Simulation summary

monoclinic Li₄CuSbO₅ in C2/m | DFT-r2SCAN (remark: without LO-TO splitting) | ω_max(Γ): 701 cm-1
4H-silver, at a pressure of 7.5 GPa | DFT-PBEsol | intrinsic resistivity at 300 K: 1.5 uOhm cm [expt.: Ag (Fm-3m) at ambient pressure: resistivity 1.63 μΩ cm (bulk)]